Calculated properties

* Ni2PdPt5 in P1, no. 1: r2SCAN net magnetic moment 3.97 μB per formula unit
* Nb2Fe3Si in P6_3/mmc, no. 194: r2SCAN net magnetic moment 0.00 μB per formula unit
* CsKSnF4 in Pnma, no. 62: r2SCAN+rVV10 net magnetic moment 0.00 μB per formula unit
* VCo2Ge in Fm-3m: PBEsol net magnetic moment 2.61 μB per formula unit
* VPtS3Te in P3m1, no. 156: HISS (remark: another spin order may be lower) net magnetic moment 1.33 μB per formula unit
* Rb2NaBN2 in I4/mmm: r2SCAN net magnetic moment 0.00 μB per formula unit
* L21 Fe2TiSi: r2SCAN+rVV10 net magnetic moment 0.00 μB per formula unit
* KOsBr5 in Cmmm: r2SCAN net magnetic moment 0.00 μB per formula unit
* Ni2TiSiO6 in Pm: r2SCAN+U (remark: the magnetic order is undecided) net magnetic moment 0.5 μB per formula unit
* BaAl2GeSi in I4mm, no. 107: r2SCAN net magnetic moment 0.00 μB per formula unit
* Ba5I8Cl2 in Immm, no. 71: PBE net magnetic moment 0.00 μB per formula unit
* Ti2Ru3Sb in P-3m1, no. 164: r2SCAN net magnetic moment 0.8 μB per formula unit